Calculated properties

According to BEEF-vdW, Zr₂IrCo in Cmcm, #63 has a ΔHf of -0.60 eV atom⁻¹. According to GW (G0W0@r2SCAN), MgHg2Te3 in Cmc21 has a theoretical Eg^dir of 1.28 eV, a Z factor at the valence band edge of 0.74, a Z_CBM of 0.77, a theoretical fundamental gap including spin–orbit effects of 1.04 eV and a theoretical Eg^dir (with SOC) of 1.04 eV.